First-principles data

Crystal	Symmetry	Theory	Magnitude of ms(Hf) with SOC [μB]	Total spin magnetization with SOC [μB per formula unit]
Hf2Fe3Ga4	Fmmm	r²SCAN	0.34	5.16